DFT results

Q: What does r²SCAN give for rhombohedral Zn₂In₂Ga₁₅ [#166]?
A: The reflectance (450 nm) is 84 %, the reflectance (550 nm) is 84 %, the reflectance (633 nm) is 84 % and the reflectance (650 nm) is 84 %.

Q: What does r2SCAN with spin–orbit coupling give for electrons in Ba(SCN)Cl [P21/m]?
A: The highest power factor over relaxation time (300 K) is 11 ×10¹⁰ W/(m K² s).

Task: estimate the r²SCAN result for Ca3SbP [C2/m].
Answer: r2SCAN gap without the coupling 0.98 eV

Q: What does r2SCAN+rVV10 give for triclinic KCuPu₂Cl₈ [#2]?
A: The sizes of spin moments (with spin-orbit coupling, Pu) is 4.58 μB and the net spin moment (with spin-orbit coupling) is 9.71 μB per formula unit.

Task: estimate the r²SCAN result for orthorhombic Mn₂Co₃Al [#65].
Answer: log moment slope with log volume 0.46 and hydrostatic bulk modulus 196 GPa

Q: What does r²SCAN give for LaY5In6 [Immm]?
A: The electrons per atom (filled shells, In 5s) is 1.2, the band centre from the Fermi level (filled shells, In 5s) is -5.83 eV, the electrons per atom (filled shells, In 5p) is 2.2 and the band centre from the Fermi level (filled shells, In 5p) is -2.14 eV.

Task: estimate the r²SCAN result for orthorhombic Ba₄Zn₃Ga [#25].
Answer: energy of formation -0.26 eV per atom

Q: What does optB88-vdW+U+SOC give for rhombohedral EuCu₂Al [#166]?
A: The computed band gap is 0.00 eV.

Q: What does r²SCAN give for orthorhombic La₂PtAuZn₄ [#38]?
A: The permittivity at 633 nm (ε1) is -0.72 and the permittivity at 633 nm (ε2) is 20.

Q: What does LDA give for tetragonal Mn₂NiGe [#123]?
A: The net moment is 0.90 μB per atom.

Q: What does r2SCAN+U+rVV10 shifted to the HSE06 gap give for monoclinic Co₂InBr₈ [#12]?
A: The computed onset above band gap is 0.08 eV, the onset of direct absorption at 10 per μm is 0.58 eV, the direct absorption at 589 nm is 0.85 per μm and the efficiency of an ideal solar cell 0.5 μm thick by direct absorption is 11.9 %.

Q: What does r2SCAN with HSE06's shift give for amorphous Ge23Sb11Ag10Te56 (remark: a learned potential made the glass; this method failed a lab check: Tauc gap, between like materials)?
A: The computed Tauc gap is 0.487 eV.

Q: What does r²SCAN give for orthorhombic LaAlO₃ [#74]?
A: The static permittivity is 26.9.
When LaAlO3 (phase not stated) is measured, the static permittivity is 23 (ceramic, at microwave frequency).

Q: What does LDA give for SnGe4S3Te2 [I4mm] (remark: doubtful: it includes the strain energy of another functional's geometry)?
A: The energy of formation is -0.20 eV per atom.

Q: What does r²SCAN give for rhombohedral ordered PdIn₀.₂₅Al₀.₇₅ [#146]?
A: The volume is 15.3 Å³ per atom.

Q: What does r²SCAN give for hexagonal KCd(CO₃)F [#188] (remark: signs depend on the cell's orientation)?
A: The piezoelectric strain coefficient (d22) is -3.9 pC/N.

Q: What does r2SCAN with the gap of HSE06, with independent particles give for TlCaZrF7 [Cmcm]?
A: The film's extinction coefficient k at 365 nm is 0.00 and the film's refractive index n at 365 nm is 1.64.

Q: What does r²SCAN give for tetragonal AgBiOTe [#129] (+1.5% [001]/[110] shear strain) (remark: doubtful: the cell may not be fully relaxed)?
A: The lowest optical phonon at the zone centre (negative if imaginary) is 14.27 cm⁻¹.

Q: What does r2SCAN+rVV10 give for monoclinic Tl₂YP₂S₇ [#15]?
A: The hole mass (along b) is 0.94 m_e, the hole mass (at 18° from a) is 2.7 m_e and the hole mass (at 18° from the normal to the ab plane) is 3.7 m_e.

Task: estimate the GGA-PBEsol result for AgAlGeSe2S2 [C2] (remark: doubtful).
Answer: hole mass (harmonic mean over directions) 1.245 m_e

Task: estimate the PET-OMat-S (machine-learned potential) result for ErMo5 [P4/mmm] (remark: without LO-TO splitting).
Answer: top optical phonon 244 cm⁻¹

Task: estimate the r²SCAN result for monoclinic PdRuO₄ [#14].
Answer: bulk over shear modulus 2.23, longitudinal sound speed 7.07 km/s, transverse sound speed 3.75 km/s, mean sound speed 4.19 km/s, Debye temperature 568 K and minimum lattice thermal conductivity 1.7 W/(m K)

Q: What does r²SCAN give for tetragonal Zr₅Ni₄Al [#83]?
A: The resistivity at 300 K is 77.0 μΩ cm.

Q: What does HSE give for Sr3Al2O6 [I4/mmm]?
A: The computed least direct gap is 3.87 eV.
In experiments on Sr3Al2O6 (Pa-3), the band gap is 6.3 eV.

Q: What does r²SCAN give for orthorhombic Sn₄OF₆ [#19] (remark: signs depend on the cell's orientation)?
A: The second-harmonic coefficient (d14) is -0.45 pm/V.

Q: What does PBEsol+DMFT give for paramontroseite VO2 [Pnma] (-2% biaxial strain in the (001) plane)?
A: The largest lasting moment of a d shell in the paramagnet is 0.678 μB, the largest instantaneous moment of a d shell is 1.587 μB and the mass enhancement of the quasiparticles is 2.062.

Task: estimate the r2SCAN+rVV10 result for monoclinic Cs₃GaS₃ [#12].
Answer: elastic constant (C11) 43.0 GPa, elastic constant (C12) 8.6 GPa, elastic constant (C13) 22.2 GPa, elastic constant (C22) 21.9 GPa, elastic constant (C23) 17.6 GPa and elastic constant (C33) 33.4 GPa

Q: What does HSE give for monoclinic ordered Cd₀.₂Zn₀.₈O [#12] (constrained to the MgZn₄O₅ lattice)?
A: The mean distance to the nearest neighbour is 2.067 Å and the mean distance from the Cd site to its 6 nearest neighbours is 2.234 Å.

Task: estimate the PET-OMat-S (machine-learned potential) result for monoclinic CaPb₂Br₅Cl [#8].
Answer: volume 35.2 Å³ per atom

Task: estimate the r²SCAN result for orthorhombic TlZnPdF₆ [#74].
Answer: field gradient Vzz (Tl) -6.47 ×10²¹ V/m², field gradient's asymmetry (Tl) 0.20, field gradient Vzz (Zn) -4.35 ×10²¹ V/m², field gradient's asymmetry (Zn) 0.29, quadrupole coupling size (Zn) 12.8 MHz and highest NQR line (Zn) 3.79 MHz

Q: What does r²SCAN give for tetragonal MgTiCu₄Ga₂ [#123] (remark: metallic, and in good metals electrons carry most of the heat)?
A: The bulk over shear modulus is 2.73, the longitudinal sound speed is 5.07 km/s, the transverse sound speed is 2.52 km/s, the mean sound speed is 2.82 km/s, the Debye temperature is 353 K and the minimum lattice thermal conductivity is 0.99 W/(m K).

Q: What does r²SCAN give for trigonal RbGaMo₂O₈ [#164]?
A: The distance to the next valence band is 0.03 eV.